[r2SCAN with HSE06 band edges] monoclinic Cd1 Cu2 S2 Se2 Sn1 in #5, Mg_Cu defect, in the growth limit that most favours this defect: formation energy ΔEf with the Fermi level at the center of the bandgap = 0.39 eV
[HISS] orthorhombic Mo4 Ta1 W3 in #47, -0.75% (100) biaxial strain: average volume per atom = 16 Å^3/atom
[hybrid DFT (HSE06)] rhombohedral Cd1 Mg1 Se1 Te1 in #160, V_Te defect: transition level ε(2+/0) measured from the VBM = 0.52 eV, transition level ε(2+/0) measured down from the CBM = 1.31 eV
[hybrid DFT (HSE06)] orthorhombic Al1 In1 P1 Sb1 in #25: theoretical band gap = 0.9 eV
[r2SCAN shifted to the HSE06 gap] monoclinic O6 P2 Sr1 Tl2 in #12: E_onset (direct absorption, α = 1/μm) = 4.76 eV, theoretical energy difference ΔE (absorption onset minus band gap) = 0.21 eV, E_onset (direct absorption, α = 10/μm) = 5.18 eV, optical absorption coefficient for vertical transitions at a wavelength of 589 nm = 0.00 per μm, ideal solar cell efficiency η (thickness L = 0.5 μm, direct absorption) = 0.0 %
[DFT (r2SCAN)] tetragonal Ba1 Mg1 Pt2 Sc1 in #119 (remark: metallic, and in good metals electrons carry most of the heat): K/μ = 2.74, longitudinal acoustic velocity = 3.58 km/s, shear sound velocity = 1.78 km/s, vm = 1.99 km/s, Debye temperature TD = 207 K, κph,min = 0.48 W/mK
[DFT (r2SCAN)] tetragonal Ag1 La2 Pd3 Zn4 in #115: 5d-projected electron count per La site in the occupied bands = 2.3, occupied La 5d band center relative to the Fermi level = -2.33 eV, 4f-projected electron count per La site in the occupied bands = 0.2, occupied La 4f band center relative to the Fermi level = -1.86 eV, 4d-projected electron count per Pd site in the occupied bands = 9.5, occupied Pd 4d band center relative to the Fermi level = -3.21 eV
[r2SCAN+rVV10] rhombohedral As3 Y4 in #166: (ρλ)_max (worst transport axis) = 54.8 ×10⁻¹⁶ Ω m²
[DFT (r2SCAN)] orthorhombic Au1 Ca1 Sn2 in #63: lightness in the CIE L*a*b* color space = 79, a* value = 1, b* value = -4, C* = 4
[DFT (r2SCAN)] tetragonal Al1 Ga2 Rh3 in #123: wavelength of the dip in R(λ) = 580 nm, dip reflectance = 42 %
[r2SCAN+rVV10] rocksalt CdO: theoretical min. direct gap = 1.49 eV; vs expt.: smallest direct gap = 2.29 eV (polycrystal, Burstein-shifted, degenerate n-type, 0.9-1.6e20 electrons per cm3, photocurrent quantum-yield spectra)
[DFT (r2SCAN)] triclinic Pt2 Rh4 Ta1 in #1: density of states at the Fermi energy including spin-orbit interaction = 0.88 per eV per atom, cohesive energy per atom with spin-orbit coupling (SOC) = 5.95 eV atom⁻¹
[DFT (r2SCAN)] trigonal As4 Ca3 Pd2 Zn2 in #164: elastic constant C11 = 147 GPa, elastic constant C12 = 72.5 GPa, elastic constant C13 = 36.4 GPa, elastic constant C33 = 95.6 GPa, elastic constant C44 = 27.7 GPa, elastic constant C14 = -2.8 GPa
[DFT (r2SCAN)] triclinic Ce1 Fe1 Si2 in #2: net magnetization = 0.0 μB/atom
[DFT (PBEsol)] ZrTi4VN6 in R3: electrical resistivity at 300 K = 33 uOhm cm
[DFT (r2SCAN)] tetragonal Hf1 In3 Pd4 in #139: 5p-projected electron count per In site in the occupied bands = 2.2, occupied In 5p band center relative to the Fermi level = -3.66 eV